HSE06 predicts that CuPd2As in Fm-3m has a density of states within about 0.2 eV of the Fermi energy of 0.300 states/eV per atom and a ⟨vF⟩ of 8.801 10⁵ m/s.